Q: What does PBEsol give for tetragonal SrAu5Zn [I-4m2]?
A: The volume of the unit cell (14 atoms) is 267.0 Å³ and the volume per atom is 19.07 Å³.